DFT results

Crystal  Symmetry  Functional  Mean distance from Pt to its 8 nearest neighbours [Å]
La<sub>2</sub>AgPt<sub>5</sub>Al<sub>4</sub>  Cmmm, no. 65  r2SCAN  2.698